Computed values

According to r2SCAN with spin–orbit coupling, PtN2 [Pa-3] has an undoped Seebeck coefficient at 900 K in the density-of-states scattering model of 804 uV/K.
At the HSE06 with spin–orbit coupling level, Ag2BeGeSe4 [I-4] shows an undoped Seebeck coefficient at 900 K in the density-of-states scattering model of -897 uV/K.
At the r2SCAN with spin–orbit coupling level, GaBe₂CuTe₄ [I-42m] (remark: The undoped crystal's own electrons and holes change the coefficient by 10 μV/K or more up to 10¹⁸ per cm³ at 900 K, and the second set's often at heavier doping and lower temperature too. Those values hang on the gap, and on giving electrons and holes the same relaxation time. r2SCAN usually makes a gap too narrow. HSE06 gives these bands a gap of 1.37 eV) shows an undoped Seebeck coefficient at 600 K in the density-of-states scattering model of -188 uV/K and an undoped Seebeck coefficient at 900 K in the density-of-states scattering model of -202 uV/K.
According to r2SCAN with spin–orbit coupling, GeS [P2₁/m] (remark: The undoped crystal's own electrons and holes change the coefficient by 10 μV/K or more up to 10¹⁹ per cm³ at 600 K and up to 10¹⁹ at 900 K, and the second set's often at heavier doping and lower temperature too. Those values hang on the gap, and on giving electrons and holes the same relaxation time. r2SCAN usually makes a gap too narrow. HSE06 gives these bands a gap of 0.47 eV) has an undoped Seebeck coefficient at 300 K in the density-of-states scattering model of -122 uV/K, an undoped Seebeck coefficient at 600 K in the density-of-states scattering model of -99 uV/K and an undoped Seebeck coefficient at 900 K in the density-of-states scattering model of -98 uV/K.
At the r2SCAN with spin–orbit coupling level, LiYbAlF6 [P-31c] (remark: The undoped crystal's own electrons and holes change the coefficient by 10 μV/K or more up to 10²¹ per cm³ at 300 K, up to 10²¹ at 600 K and up to 10²¹ at 900 K, and the second set's often at heavier doping and lower temperature too. Those values, of which some even have their sign reversed, hang on the overlap, and on giving electrons and holes the same relaxation time. r2SCAN can close a real gap; The holes are so heavy that they may hop rather than move in bands, which the calculation assumes) shows an undoped Seebeck coefficient at 300 K in the density-of-states scattering model of -29 uV/K, an undoped Seebeck coefficient at 600 K in the density-of-states scattering model of -35 uV/K and an undoped Seebeck coefficient at 900 K in the density-of-states scattering model of -38 uV/K.
At the r2SCAN with spin–orbit coupling level, CuSbS₃ [R-3] (remark: The undoped crystal's own electrons and holes change the coefficient by 10 μV/K or more up to 10¹⁸ per cm³ at 300 K, up to 10¹⁹ at 600 K and up to 10²⁰ at 900 K, and the second set's often at heavier doping and lower temperature too. Those values, of which some even have their sign reversed, hang on the gap, and on giving electrons and holes the same relaxation time. r2SCAN usually makes a gap too narrow. HSE06 gives these bands a gap of 0.86 eV) shows an undoped Seebeck coefficient at 300 K in the density-of-states scattering model of -436 uV/K, an undoped Seebeck coefficient at 600 K in the density-of-states scattering model of -206 uV/K and an undoped Seebeck coefficient at 900 K in the density-of-states scattering model of -138 uV/K.
At the r2SCAN with spin–orbit coupling level, α-SnS [Pnma] (remark: The undoped crystal's own electrons and holes change the coefficient by 10 μV/K or more up to 10¹⁸ per cm³ at 600 K and up to 10¹⁹ at 900 K, and the second set's often at heavier doping and lower temperature too. Those values hang on the gap, and on giving electrons and holes the same relaxation time. r2SCAN usually makes a gap too narrow. HSE06 gives these bands a gap of 0.66 eV) shows an undoped Seebeck coefficient at 300 K in the density-of-states scattering model of -359 uV/K, an undoped Seebeck coefficient at 600 K in the density-of-states scattering model of -219 uV/K and an undoped Seebeck coefficient at 900 K in the density-of-states scattering model of -173 uV/K.
At the HSE06 with spin–orbit coupling level, Al₅C₃N [P6₃mc] shows an undoped Seebeck coefficient at 900 K in the density-of-states scattering model of -856 uV/K.
According to r2SCAN with spin–orbit coupling, Ga₄HgAs₄Se [R3m] (remark: The undoped crystal's own electrons and holes change the coefficient by 10 μV/K or more up to 10¹⁸ per cm³ at 600 K and up to 10¹⁹ at 900 K, and the second set's often at heavier doping and lower temperature too. Those values, of which some even have their sign reversed, hang on the gap, and on giving electrons and holes the same relaxation time. r2SCAN usually makes a gap too narrow. HSE06 gives these bands a gap of 0.90 eV) has an undoped Seebeck coefficient at 300 K in the density-of-states scattering model of -790 uV/K, an undoped Seebeck coefficient at 600 K in the density-of-states scattering model of -382 uV/K and an undoped Seebeck coefficient at 900 K in the density-of-states scattering model of -245 uV/K.
At the r2SCAN with spin–orbit coupling level, AlHg₂CuTe₄ [Pmn2₁] (remark: The undoped crystal's own electrons and holes change the coefficient by 10 μV/K or more up to 10¹⁸ per cm³ at 600 K and up to 10¹⁹ at 900 K, and the second set's often at heavier doping and lower temperature too. Those values, of which some even have their sign reversed, hang on the gap, and on giving electrons and holes the same relaxation time. r2SCAN usually makes a gap too narrow. HSE06 gives these bands a gap of 0.80 eV) shows an undoped Seebeck coefficient at 300 K in the density-of-states scattering model of -601 uV/K, an undoped Seebeck coefficient at 600 K in the density-of-states scattering model of -293 uV/K and an undoped Seebeck coefficient at 900 K in the density-of-states scattering model of -195 uV/K.
At the r2SCAN with spin–orbit coupling level, Sn₂Mg₂CaSr [P3m1] (remark: The undoped crystal's own electrons and holes change the coefficient by 10 μV/K or more up to 10²⁰ per cm³ at 300 K, up to 10²⁰ at 600 K and up to 10²⁰ at 900 K, and the second set's often at heavier doping and lower temperature too. Those values, of which some even have their sign reversed, hang on the overlap, and on giving electrons and holes the same relaxation time. r2SCAN can close a real gap. HSE06 gives these bands no gap) shows an undoped Seebeck coefficient at 300 K in the density-of-states scattering model of -15 uV/K, an undoped Seebeck coefficient at 600 K in the density-of-states scattering model of -19 uV/K and an undoped Seebeck coefficient at 900 K in the density-of-states scattering model of -22 uV/K.
At the r2SCAN with spin–orbit coupling level, In₄Bi₂S₉ [P2₁/m] shows an undoped Seebeck coefficient at 900 K in the density-of-states scattering model of -863 uV/K.
At the r2SCAN with spin–orbit coupling level, CuHfSiAs [P4/nmm] (remark: The undoped crystal's own electrons and holes change the coefficient by 10 μV/K or more up to 10²¹ per cm³ at 300 K, up to 10²¹ at 600 K and up to 10²¹ at 900 K, and the second set's often at heavier doping and lower temperature too. Those values, of which some even have their sign reversed, hang on the overlap, and on giving electrons and holes the same relaxation time. r2SCAN can close a real gap) shows an undoped Seebeck coefficient at 300 K in the density-of-states scattering model of 3 uV/K, an undoped Seebeck coefficient at 600 K in the density-of-states scattering model of 3 uV/K and an undoped Seebeck coefficient at 900 K in the density-of-states scattering model of 3 uV/K.
At the r2SCAN with spin–orbit coupling level, Ag2PdF6 [P42/mnm] (remark: The undoped crystal's own electrons and holes change the coefficient by 10 μV/K or more up to 10¹⁸ per cm³ at 600 K and up to 10²⁰ at 900 K, and the second set's often at heavier doping and lower temperature too. Those values, of which some even have their sign reversed, hang on the gap, and on giving electrons and holes the same relaxation time. r2SCAN usually makes a gap too narrow; The holes are so heavy that they may hop rather than move in bands, which the calculation assumes) shows an undoped Seebeck coefficient at 600 K in the density-of-states scattering model of -851 uV/K and an undoped Seebeck coefficient at 900 K in the density-of-states scattering model of -568 uV/K.
At the HSE06 with spin–orbit coupling level, Sn5SeS4 [C2/m] shows an undoped Seebeck coefficient at 300 K in the density-of-states scattering model of 22 uV/K, an undoped Seebeck coefficient at 600 K in the density-of-states scattering model of 27 uV/K and an undoped Seebeck coefficient at 900 K in the density-of-states scattering model of 33 uV/K.
At the r2SCAN with spin–orbit coupling level, W₂Ca₃N₆ [I4/mmm] (remark: The undoped crystal's own electrons and holes change the coefficient by 10 μV/K or more up to 10²¹ per cm³ at 300 K, up to 10²¹ at 600 K and up to 10²¹ at 900 K, and the second set's often at heavier doping and lower temperature too. Those values hang on the overlap, and on giving electrons and holes the same relaxation time. r2SCAN can close a real gap. HSE06 gives these bands no gap) shows an undoped Seebeck coefficient at 300 K in the density-of-states scattering model of -26 uV/K, an undoped Seebeck coefficient at 600 K in the density-of-states scattering model of -28 uV/K and an undoped Seebeck coefficient at 900 K in the density-of-states scattering model of -27 uV/K.
At the r2SCAN with spin–orbit coupling level, InAgTeSe [I2₁2₁2₁] (remark: The undoped crystal's own electrons and holes change the coefficient by 10 μV/K or more up to 10¹⁸ per cm³ at 600 K and up to 10¹⁹ at 900 K, and the second set's often at heavier doping and lower temperature too. Those values, of which some even have their sign reversed, hang on the gap, and on giving electrons and holes the same relaxation time. r2SCAN usually makes a gap too narrow. HSE06 gives these bands a gap of 0.81 eV) shows an undoped Seebeck coefficient at 300 K in the density-of-states scattering model of -609 uV/K, an undoped Seebeck coefficient at 600 K in the density-of-states scattering model of -292 uV/K and an undoped Seebeck coefficient at 900 K in the density-of-states scattering model of -188 uV/K.
According to r2SCAN with spin–orbit coupling, β-AlLi [Fd-3m] (remark: The undoped crystal's own electrons and holes change the coefficient by 10 μV/K or more up to 10²⁰ per cm³ at 300 K, up to 10²¹ at 600 K and up to 10²¹ at 900 K, and the second set's often at heavier doping and lower temperature too. Those values, of which some even have their sign reversed, hang on the overlap, and on giving electrons and holes the same relaxation time. r2SCAN can close a real gap. HSE06 gives these bands no gap) has an undoped Seebeck coefficient at 300 K in the density-of-states scattering model of 27 uV/K, an undoped Seebeck coefficient at 600 K in the density-of-states scattering model of 60 uV/K and an undoped Seebeck coefficient at 900 K in the density-of-states scattering model of 65 uV/K.
According to r2SCAN with spin–orbit coupling, InAgGeTe₄ [I-4] (remark: The undoped crystal's own electrons and holes change the coefficient by 10 μV/K or more up to 10¹⁸ per cm³ at 900 K, and the second set's often at heavier doping and lower temperature too. Those values hang on the gap, and on giving electrons and holes the same relaxation time. r2SCAN usually makes a gap too narrow. HSE06 gives these bands a gap of 1.10 eV) has an undoped Seebeck coefficient at 600 K in the density-of-states scattering model of 134 uV/K and an undoped Seebeck coefficient at 900 K in the density-of-states scattering model of 133 uV/K.
At the r2SCAN with spin–orbit coupling level, GaInCu₂S₄ [I-4] (remark: The undoped crystal's own electrons and holes change the coefficient by 10 μV/K or more up to 10¹⁹ per cm³ at 900 K, and the second set's often at heavier doping and lower temperature too. Those values hang on the gap, and on giving electrons and holes the same relaxation time. r2SCAN usually makes a gap too narrow. HSE06 gives these bands a gap of 1.67 eV) shows an undoped Seebeck coefficient at 600 K in the density-of-states scattering model of -627 uV/K and an undoped Seebeck coefficient at 900 K in the density-of-states scattering model of -400 uV/K.
At the r2SCAN with spin–orbit coupling level, Th2AlH4 [I4/mcm] (remark: The undoped crystal's own electrons and holes change the coefficient by 10 μV/K or more up to 10²¹ per cm³ at 300 K, up to 10²¹ at 600 K and up to 10²¹ at 900 K, and the second set's often at heavier doping and lower temperature too. Those values hang on the overlap, and on giving electrons and holes the same relaxation time. r2SCAN can close a real gap. HSE06 gives these bands no gap) shows an undoped Seebeck coefficient at 300 K in the density-of-states scattering model of 2 uV/K, an undoped Seebeck coefficient at 600 K in the density-of-states scattering model of 1 uV/K and an undoped Seebeck coefficient at 900 K in the density-of-states scattering model of 3 uV/K.
According to r2SCAN+U with spin–orbit coupling, Nb₃TiO₆ [R-3] (remark: The undoped crystal's own electrons and holes change the coefficient by 10 μV/K or more up to 10¹⁸ per cm³ at 600 K and up to 10²⁰ at 900 K, and the second set's often at heavier doping and lower temperature too. Those values hang on the gap, and on giving electrons and holes the same relaxation time. HSE06 gives these bands a gap of 1.36 eV) has an undoped Seebeck coefficient at 600 K in the density-of-states scattering model of 305 uV/K and an undoped Seebeck coefficient at 900 K in the density-of-states scattering model of 165 uV/K.
According to HSE06 with spin–orbit coupling, In₂CuAgTe₂Se₂ [C2] has an undoped Seebeck coefficient at 600 K in the density-of-states scattering model of -547 uV/K and an undoped Seebeck coefficient at 900 K in the density-of-states scattering model of -361 uV/K.
At the r2SCAN with spin–orbit coupling level, cubic antiperovskite BiSr₃N (remark: The undoped crystal's own electrons and holes change the coefficient by 10 μV/K or more up to 10¹⁸ per cm³ at 600 K and up to 10¹⁹ at 900 K, and the second set's often at heavier doping and lower temperature too. Those values hang on the gap, and on giving electrons and holes the same relaxation time. r2SCAN usually makes a gap too narrow. HSE06 gives these bands a gap of 0.58 eV) shows an undoped Seebeck coefficient at 300 K in the density-of-states scattering model of 354 uV/K, an undoped Seebeck coefficient at 600 K in the density-of-states scattering model of 170 uV/K and an undoped Seebeck coefficient at 900 K in the density-of-states scattering model of 92 uV/K.
At the r2SCAN with spin–orbit coupling level, AuKTe [P6₃/mmc] (remark: The undoped crystal's own electrons and holes change the coefficient by 10 μV/K or more up to 10²⁰ per cm³ at 300 K, up to 10²⁰ at 600 K and up to 10²⁰ at 900 K, and the second set's often at heavier doping and lower temperature too. Those values, of which some even have their sign reversed, hang on the overlap, and on giving electrons and holes the same relaxation time. r2SCAN can close a real gap) shows an undoped Seebeck coefficient at 300 K in the density-of-states scattering model of -83 uV/K, an undoped Seebeck coefficient at 600 K in the density-of-states scattering model of -68 uV/K and an undoped Seebeck coefficient at 900 K in the density-of-states scattering model of -67 uV/K.
According to HSE06 with spin–orbit coupling, AlCdSbS [R3m] has an undoped Seebeck coefficient at 600 K in the density-of-states scattering model of -568 uV/K and an undoped Seebeck coefficient at 900 K in the density-of-states scattering model of -420 uV/K.
According to r2SCAN with spin–orbit coupling, In₂MgTe₄ [I-4] has an undoped Seebeck coefficient at 900 K in the density-of-states scattering model of -599 uV/K.
According to HSE06 with spin–orbit coupling, La₄N₂S₃ [Pnnm] has an undoped Seebeck coefficient at 900 K in the density-of-states scattering model of -604 uV/K.
At the r2SCAN with spin–orbit coupling level, NbS₈P₂ [Cmce] (remark: The undoped crystal's own electrons and holes change the coefficient by 10 μV/K or more up to 10¹⁸ per cm³ at 900 K, and the second set's often at heavier doping and lower temperature too. Those values hang on the gap, and on giving electrons and holes the same relaxation time. r2SCAN usually makes a gap too narrow. HSE06 gives these bands a gap of 2.25 eV; The holes are so heavy that they may hop rather than move in bands, which the calculation assumes) shows an undoped Seebeck coefficient at 900 K in the density-of-states scattering model of -881 uV/K.
At the HSE06 with spin–orbit coupling level, TaRhGe [Pnma] shows an undoped Seebeck coefficient at 300 K in the density-of-states scattering model of -26 uV/K, an undoped Seebeck coefficient at 600 K in the density-of-states scattering model of -30 uV/K and an undoped Seebeck coefficient at 900 K in the density-of-states scattering model of -28 uV/K.
According to HSE06 with spin–orbit coupling, Ba₃Ge₂N₂ [P2₁/m] has an undoped Seebeck coefficient at 300 K in the density-of-states scattering model of -9 uV/K, an undoped Seebeck coefficient at 600 K in the density-of-states scattering model of -19 uV/K and an undoped Seebeck coefficient at 900 K in the density-of-states scattering model of -29 uV/K.
According to HSE06 with spin–orbit coupling, Pd₄Ti₂HfAs₄ [Pm] has an undoped Seebeck coefficient at 300 K in the density-of-states scattering model of 21 uV/K, an undoped Seebeck coefficient at 600 K in the density-of-states scattering model of 21 uV/K and an undoped Seebeck coefficient at 900 K in the density-of-states scattering model of 22 uV/K.